Computed values

Formula; Symmetry; System; Method; Remark; Result
cubic CuTi; Pm-3m, no. 221; on the lattice of CuHf; GGA-PBEsol; -; bulk modulus B 70 GPa
ZrNb2WP4; Pmm2; on the lattice of TaNb2WP4; optB86b-vdW; -; D(E) averaged from about 0.2 eV below to about 0.2 eV above E_F 0.349 states/eV per atom
tetragonal KMg4AsP2; P4/mmm, no. 123; -; r²SCAN; -; calculated direct band gap 1.83 eV
monoclinic Ra(NO3)2; P21/m, no. 11; (10-2) slab; r2SCAN+rVV10; -; E_surf 0.22 J/m^2
TiGe2O6; C2/c; at 300 K; r²SCAN; -; "C_V/V 2.28 MJ/(m³ K); third-order force as a percentage of the second-order force for classical thermal displacements 15"
tetragonal GeS2; P42/nmc, no. 137; -; r2SCAN+rVV10 and r2SCAN; -; "strongest infrared line wavenumber 336 cm-1; infrared intensity I_IR of the strongest IR-active phonon 702 km/mol; infrared intensity sum 848 km/mol; maximum polar-mode LO frequency ω_LO 464 cm-1"
monoclinic Ba2Ag6AuZn; C2/m, no. 12; -; r²SCAN; -; "zz component of the Ba electric-field-gradient tensor in its principal axis system 3.58 ×10²¹ V/m²; quadrupole asymmetry parameter for barium 0.93; Ba quadrupolar coupling constant C_Q (absolute value) 20.4 MHz; highest pure quadrupole resonance frequency of barium 11.6 MHz; zz component of the Zn electric-field-gradient tensor in its principal axis system -5.59 ×10²¹ V/m²; quadrupole asymmetry parameter for zinc 0.13"
orthorhombic BaMgAs2; Fmm2, no. 42; -; r2SCAN+rVV10; -; "Ba 5d projected DOS at the Fermi level (states/eV per Ba atom) 0.050; As 4s projected DOS at the Fermi level (states/eV per As atom) 0.001; As 4p projected DOS at the Fermi level (states/eV per As atom) 0.041"
Ti(SO4)2; R3; -; r²SCAN; -; "electronic part of the relative permittivity (ε_el) 3.47; ε_0 − ε_∞ 11.8; refr. index 1.86; optical birefringence 0.019; reflectance in the transparent region below the gap 0.091; clamped-ion polarisability 15.9 Å³ per formula unit"
chalcopyrite ZnSnAs2; -; -; BLYP; -; bulk modulus B 44 GPa
tetragonal TaPd6Te; P4/mmm, no. 123; Pt_Pd defect (next to 8 Pd and 4 Ta), 1 in 24; r²SCAN; -; D(E) averaged from about 0.4 eV below to about 0.4 eV above E_F 0.490 states/eV per atom
rhombohedral Al2S3; R-3c, no. 167; holes; HSE06 + SOC; -; "maximum power factor divided by relaxation time at room temperature 16 ×10¹⁰ W/(m K² s); maximum power factor divided by relaxation time at 600 K 40 ×10¹⁰ W/(m K² s); maximum power factor divided by relaxation time at 900 K 68 ×10¹⁰ W/(m K² s)"
orthorhombic LiBaGe2; Pnma, no. 62; electron carriers; r2SCAN + SOC; The undoped crystal's own electrons and holes change the coefficient by 10 μV/K or more up to 10²¹ per cm³ at 300 K, up to 10²¹ at 600 K and up to 10²¹ at 900 K, and the second set's often at heavier doping and lower temperature too. Those values, of which some even have their sign reversed, hang on the overlap, and on giving electrons and holes the same relaxation time. r2SCAN can close a real gap. HSE06 gives these bands no gap; "thermopower S with 1e+18 carriers/cm³ at 900 K 4 uV/K; thermopower S with 1e+19 carriers/cm³ at 900 K 5 uV/K; thermopower S with 1e+20 carriers/cm³ at 900 K 5 uV/K; thermopower S with 1e+21 carriers/cm³ at 900 K 9 uV/K"
orthorhombic TiCuB; Cmcm, no. 63; -; r²SCAN; -; "Drude plasma energy ħΩ_p 3.78 eV; r.m.s. Fermi speed 4.20 ×10⁵ m/s; resistivity–mean free path product (ρλ) 16.0 ×10⁻¹⁶ Ω m²; smallest principal plasma frequency 1.93 eV; ħω_p (max) 4.60 eV; ρλ along the most favorable axis 10.4 ×10⁻¹⁶ Ω m²"
Zr2GeC MAX phase; -; -; SCAN; -; calculated VBM–CBM gap 0.00 eV
Pd8Zn7; Immm; -; r²SCAN; -; "crystal density 10.35 g/cm^3; E_coh 3.44 eV atom⁻¹; total DOS at the Fermi energy 0.249 per eV per atom"
orthorhombic WMoO6; Amm2, no. 38; V_O defect, site 4e at 0.5 0.24 0.34, in the growth that favours it most; r2SCAN with HSE06 band edges; further charges may be stable; defect formation energy at the valence band maximum (q = +2) -3.28 eV
hexagonal GaP; -; -; r2SCAN shifted to the HSE06 gap; -; "calculated absorption onset relative to the band gap 0.73 eV; E_onset (direct absorption, α = 10/μm) 3.51 eV; optical absorption coefficient for vertical transitions at a wavelength of 589 nm 0.00 per μm; photovoltaic efficiency limit of a 0.5 μm film from direct optical transitions 4.5 %"
orthorhombic Ca2AgSi3; Fmmm, no. 69; -; HSE06 + SOC; -; "Seebeck coefficient S of the undoped material at room temperature -3 uV/K; Seebeck coefficient S of the undoped material at 600 K -6 uV/K; Seebeck coefficient S of the undoped material at 900 K -10 uV/K"
a-Ti0.9Zr0.1O2 on GaSb; -; -; r2SCAN with hybrid band edges; "a learned potential made the glass; this method failed its lab check"; hole injection barrier 3.571 eV
hexagonal Sr5Si7; P-62m, no. 189; -; r²SCAN; -; "elastic stiffness C11 101 GPa; elastic stiffness C12 30.6 GPa; elastic stiffness C13 26.5 GPa; elastic stiffness C33 112 GPa; elastic stiffness C44 23.9 GPa"
trigonal CaInIrO6; P-31c, no. 163; -; r²SCAN; -; "5s-projected electron count per In site in the occupied bands 0.5; band center ε_5s − E_F of occupied In states -4.87 eV; 5p-projected electron count per In site in the occupied bands 0.6; band center ε_5p − E_F of occupied In states -3.78 eV; 5d-projected electron count per Ir site in the occupied bands 5.8; band center ε_5d − E_F of occupied Ir states -5.57 eV"
monoclinic Ti5ON4; C2/m, no. 12; -; r2SCAN with the coupling to phonons; -; electronic heat capacity coefficient calculated with r2SCAN, after any correction for spin-orbit interaction 18.86 mJ/(mol K²)
tetragonal La4BiTe3; I4/mmm, no. 139; -; r2SCAN+rVV10; -; density of states at the Fermi energy 0.57 per eV per atom